When Ca15O16Os (space group #65) is calculated with DFT (r2SCAN), the conventional cell volume (128 atoms) is 1716 Å³ and the volume per atom is 13.41 Å³.

When CoKO4 (space group #88) is calculated with DFT-PBE, the unit cell volume is 404.7 Å³, the number of formula units Z is 4 and the volume per atom is 16.86 Å³.

When Na3Mg4Zn6 (space group P6/mmm) is calculated with DFT (r2SCAN), the cell volume is 250.9 Å³, the number of atoms in the cell is 13 and the volume per atom is 19.30 Å³.

When ScBi2TiO6 (space group R3) is calculated with DFT-PBEsol, the volume of the unit cell (hexagonal axes, 30 atoms) is 380.3 Å³.

We ran vdW-DF2 on AlGaIn2Se4 (space group #5) and found that its unit cell volume is 521.6 Å³, its number of atoms in the cell is 16 and its volume per atom is 32.60 Å³.

When Mn4Ru2Pd2CoNi3 (space group I4mm) is calculated with DFT-PBEsol, the unit cell volume (24 atoms) is 297.7 Å³.

We ran DFT (r2SCAN) on Ca2O6TiZr (space group #87) and found that its volume of the conventional unit cell is 243.0 Å³ and its number of formula units Z is 2.

When BaS3Sb (space group #14) is calculated with DFT (r2SCAN), the volume of the conventional unit cell (20 atoms) is 614.0 Å³ and the volume per atom is 30.70 Å³.

When Cu2GeNi (space group #123) is calculated with DFT (r2SCAN), the unit-cell volume (4 atoms) is 47.36 Å³ and the volume per atom is 11.84 Å³.

We ran rev-vdW-DF2 on Ca3N6W2 (space group #139) and found that its unit cell volume is 298.0 Å³, its number of atoms in the cell is 22 and its volume per atom is 13.54 Å³.

When Ca3FeSb (space group Pm-3m) is calculated with DFT (r2SCAN), the unit-cell volume is 149.1 Å³, the number of atoms in the cell is 5 and the volume per atom is 29.82 Å³.

We ran AM05 on AlCd2CuTe4 (space group #121) and found that its unit-cell volume (16 atoms) is 489.4 Å³ and its volume per atom is 30.59 Å³.

When AlNNa3O9P3 (space group #198) is calculated with DFT (r2SCAN), the unit cell volume is 799.0 Å³ and the number of atoms in the cell is 68.

When NiSn6Sr2 (space group #164) is calculated with DFT (r2SCAN), the volume of the unit cell (9 atoms) is 238.0 Å³.

We ran DFT (r2SCAN) on AlHf4InN2 (space group #187) and found that its unit cell volume (8 atoms) is 129.4 Å³.

When Pd4Sn3Y2Zn (space group #115) is calculated with DFT (r2SCAN), the cell volume V (10 atoms) is 206.9 Å³ and the volume per atom is 20.69 Å³.

When TiTaO3N (space group P21/c) is calculated with r²SCANh, the cell volume V is 243.1 Å³ and the number of formula units Z is 4.

We ran DFT-PBE on PPaPt (space group #187) and found that its unit cell volume is 57.24 Å³, its number of formula units Z is 1 and its volume per atom is 19.08 Å³.

We ran PBE+U on CoLa5O16Os3 (space group #2) and found that its cell volume V (Z = 1) is 327.5 Å³ and its volume per atom is 13.10 Å³.

When Au2GaInO4 (space group #12) is calculated with DFT (r2SCAN), the unit-cell volume (16 atoms) is 213.5 Å³.

When AlGaP2 (space group #156) is calculated with DFT-PBEsol, the volume of the unit cell is 81.44 Å³ and the number of atoms in the cell is 4.

We ran DFT (r2SCAN) on InN6Sc3Zr2 (space group #164) and found that its volume of the unit cell is 154.2 Å³ and its number of formula units Z is 1.

When AlNbO4 (space group #216) is calculated with PET-MAD-S 1.6 (machine-learned potential), the volume of the conventional unit cell is 563.7 Å³ and the number of formula units Z is 4.

We ran DFT-PBEsol on AsBa2CuO (space group #11) and found that its conventional cell volume (10 atoms) is 237.4 Å³.

We ran r²SCAN+rVV10 on CdCl6HgRb2 (space group #87) and found that its unit cell volume (20 atoms) is 554.2 Å³.

When PdY (space group #63) is calculated with MEAM (force field), the volume of the conventional unit cell is 173.7 Å³ and the number of atoms in the cell is 8.

When CoCr4IrSi2 (space group #115) is calculated with DFT-PBEsol (remark: doubtful), the unit cell volume is 92.74 Å³ and the number of formula units Z is 1.

We ran DFT (r2SCAN) on AsPb2Pd3 (space group #36) and found that its unit-cell volume is 483.6 Å³ and its number of atoms in the cell is 24.

When Cr3Mo3P4Zr (space group #187) is calculated with DFT-PBEsol, the unit cell volume (Z = 1) is 149.0 Å³.

When L12 Al3Sc is calculated with DFT-PBEsol, the unit cell volume (Z = 1) is 67.48 Å³.

When ScZrN (space group P-6m2) is calculated with DFT (LDA), the volume of the unit cell is 90.56 Å³ and the number of atoms in the cell is 6.

When BrCaCl3InTl (space group #8) is calculated with optPBE-vdW, the volume of the unit cell is 448.5 Å³ and the number of atoms in the cell is 14.